Computed values

Calculations on a Zn vacancy in As4SiSnZn2 (#82) (Wyckoff position 2a at (0, 0, 0), chemical potentials most favourable to the defect) with r2SCAN with HSE06 band edges (remark: further charges may be stable) yield a defect formation energy with EF halfway between the VBM and CBM of 1.18 eV.

Calculations on a Se antisite on the Cd site in spinel CdSc2Se4 (optimal growth conditions for forming the defect) with r2SCAN+rVV10 with HSE06 band edges (remark: further charges may be stable) yield a defect formation energy with EF halfway between the VBM and CBM of 1.18 eV.

Calculations on Nd on Ca's site in SrCa3Te4 (Cmmm) (site 2b at 0.5 0 0, in the growth that favours it most) with r2SCAN+rVV10 with HSE06 band edges yield a defect formation energy with EF halfway between the VBM and CBM of -0.48 eV.

With r2SCAN+rVV10 with HSE06 band edges, we obtain for Ti vacancy in CuTiPSe5 (P-1) (site 2i at 0.23 0.5 0.5, in the growth that favours it most) (remark: further charges may be stable) a defect formation energy with EF halfway between the VBM and CBM of 1.72 eV.

Calculations on Al on Pb's site in PbTi2O6 (C2/m) (in equilibrium with the phases into which the crystal would decompose) with r2SCAN with HSE06 band edges yield a defect formation energy with EF halfway between the VBM and CBM of 1.72 eV.

With r2SCAN+rVV10 with HSE06 band edges, we obtain for C substituting for P in AuK5P2 (#194) (optimal growth conditions for forming the defect) a defect formation energy with EF halfway between the VBM and CBM of 3.39 eV.

With r2SCAN with HSE06 band edges, we obtain for Ca on Ti's site in Ca3Ti2O7 (Cmc21) (in the growth that favours it most) a defect formation energy with EF halfway between the VBM and CBM of 2.03 eV.

Calculations on a Li interstitial in O11Se2V2 (#15) (chemical potentials set by the host's decomposition products) with r2SCAN with HSE06 band edges yield a defect formation energy with EF halfway between the VBM and CBM of 0.04 eV.

Calculations on As on P's site in MgP4 (P21/c) (site 4e at 0.25 0.21 0.75, in the growth that favours it most) with r2SCAN with HSE06 band edges yield a defect formation energy with EF halfway between the VBM and CBM of 0.11 eV.

With r2SCAN+rVV10 with HSE06 band edges, we obtain for a Bi vacancy in AsBi3Te6 (#160) (Wyckoff position 3a at (0, 0, 0.51), chemical potentials most favourable to the defect) a defect formation energy with EF halfway between the VBM and CBM of 0.42 eV.

Calculations on Nd substituting for Sr in beta-strontium cyanamide (optimal growth conditions for forming the defect) with r2SCAN with HSE06 band edges (remark: further charges may be stable) yield a defect formation energy with EF halfway between the VBM and CBM of -0.18 eV.

Calculations on Cl substituting for F in C18H6F6N2O4 (#14) (4e site (0.33, 0.02, 0.72), in equilibrium with the decomposition products of the host) with r2SCAN+rVV10 with HSE06 band edges yield a defect formation energy with EF halfway between the VBM and CBM of 0.85 eV.

With r2SCAN with HSE06 band edges, we obtain for Ge on Te's site in Ge(TeO3)2 (P21/c) (in the growth that favours it most) (remark: further charges may be stable) a defect formation energy with EF halfway between the VBM and CBM of 2.51 eV.

Calculations on F substituting for O in delafossite copper gallium oxide (optimal growth conditions for forming the defect) with r2SCAN with HSE06 band edges yield a defect formation energy with EF halfway between the VBM and CBM of 1.50 eV.

Calculations on an O self-interstitial in Ag2CaO4 (#88) (chemical potentials set by the host's decomposition products) with r2SCAN with HSE06 band edges yield a defect formation energy with EF halfway between the VBM and CBM of 1.98 eV.

With r2SCAN with HSE06 band edges, we obtain for Fe substituting for Sn in CdCu4S8Sn2Zn (#111) (1d position, fractional coordinates 0.5, 0.5, 0, optimal growth conditions for forming this defect) (remark: further charges may be stable) a defect formation energy with EF halfway between the VBM and CBM of 0.69 eV.

With r2SCAN with HSE06 band edges, we obtain for Zn on Ga's site in α-GaPO4 (P3121) (in the growth that favours it most) (remark: further charges may be stable) a defect formation energy with EF halfway between the VBM and CBM of 0.47 eV.

With r2SCAN with HSE06 band edges, we obtain for K substituting for Ba in BaN2Zr (#129) (optimal growth conditions for forming the defect) a defect formation energy with EF halfway between the VBM and CBM of 1.04 eV.

With r2SCAN+rVV10 with HSE06 band edges, we obtain for As substituting for Se in bismuth selenide (Bi2Se3) (#12) (Wyckoff position 4i (0.17, 0, 0.14), at the chemical potential limit that most favours the defect) a defect formation energy with EF halfway between the VBM and CBM of 0.87 eV.

With r2SCAN with HSE06 band edges, we obtain for F substituting for S in B4CaS7 (#31) (Wyckoff position 4b at (0.12, 0.33, 0.47), most favourable chemical potential limit for the defect) a defect formation energy with EF halfway between the VBM and CBM of 1.46 eV.

With r2SCAN with HSE06 band edges, we obtain for F substituting for O in B2MgO5Sr (#14) (lattice site 4e (0.13, 0.18, 0.88), growth environment where the defect forms most readily) a defect formation energy with EF halfway between the VBM and CBM of 0.90 eV.

With r2SCAN with HSE06 band edges, we obtain for a Pt vacancy in Ba2O6PtZr (#225) (optimal growth conditions for forming the defect) (remark: further charges may be stable) a defect formation energy with EF halfway between the VBM and CBM of 3.49 eV.

With r2SCAN with HSE06 band edges, we obtain for a Se antisite on the Zn site in zinc gallium selenide (ZnGa2Se4) (#111) (optimal growth conditions for forming the defect) a defect formation energy with EF halfway between the VBM and CBM of 1.51 eV.

With r2SCAN with HSE06 band edges, we obtain for a Zn antisite on the Sn site in wurtz-kesterite Li2Se4SnZn (optimal growth conditions for forming the defect) (remark: further charges may be stable) a defect formation energy with EF halfway between the VBM and CBM of 1.30 eV.

Calculations on Cl substituting for O in Hf3O12Y4 (#2) (Wyckoff position 2i (0.48, 0.12, 0.41), at the chemical potential limit that most favours the defect) with r2SCAN with HSE06 band edges yield a defect formation energy with EF halfway between the VBM and CBM of 0.81 eV.

With r2SCAN with HSE06 band edges, we obtain for a H interstitial in hawleyite (cadmium sulfide) (optimal growth conditions for forming the defect) (remark: further charges may be stable) a defect formation energy with EF halfway between the VBM and CBM of 1.21 eV.

With r2SCAN with HSE06 band edges, we obtain for C substituting for O in scheelite-type calcium selenate (chemical potentials set by the host's decomposition products) a defect formation energy with EF halfway between the VBM and CBM of 5.24 eV.

Calculations on La substituting for Sr in Cu2O7Sr4 (#14) (4e site (0.29, 0.22, 0.21), in equilibrium with the decomposition products of the host) with r2SCAN with HSE06 band edges (remark: further charges may be stable) yield a defect formation energy with EF halfway between the VBM and CBM of -0.32 eV.

With r2SCAN with HSE06 band edges, we obtain for Er on In's site in BaInGaF6 (P3m1) (in the growth that favours it most) (remark: further charges may be stable) a defect formation energy with EF halfway between the VBM and CBM of 3.22 eV.

With r2SCAN with HSE06 band edges, we obtain for F substituting for Se in marcasite-type iron diselenide (#58) (optimal growth conditions for forming the defect) a defect formation energy with EF halfway between the VBM and CBM of 2.33 eV.

Calculations on In substituting for Hg in beta-mercury sulfide (#216) (optimal growth conditions for forming the defect) with r2SCAN+rVV10 with HSE06 band edges (remark: Its formation energy is below zero at every Fermi level, so either the crystal takes up this defect in bulk, or a competing phase that would limit it isn't listed) yield a defect formation energy with EF halfway between the VBM and CBM of -0.55 eV.

Calculations on an In self-interstitial in InS2Sc (#166) (optimal growth conditions for forming the defect) with r2SCAN with HSE06 band edges yield a defect formation energy with EF halfway between the VBM and CBM of 0.76 eV.